Calculated properties

Y2Al3Si2 (No. 12) by r2SCAN → conventional cell volume 266.5 Å³, number of formula units Z 2
spinel LiTi2O4 (No. 227) by r2SCAN → conventional cell volume 590.2 Å³, number of atoms in the cell 56
Mo3S2Se2Te2 (No. 156) by r2SCAN+D3(BJ) → conventional cell volume 195.0 Å³, number of formula units Z 1, volume per atom 21.66 Å³
RbZn4InSb4 (No. 79) by r2SCAN → conventional cell volume 530.8 Å³, number of atoms in the cell 20